Computed values

When TaSi₄C₅ (P3m1) is calculated with r2SCAN, the conventional cell volume (10 atoms) is 111.4 Å³ and the volume per atom is 11.14 Å³. When Ga₆AlInN₈ (Cm) is calculated with r2SCAN, the conventional cell volume is 377.3 Å³ and the number of formula units Z is 2.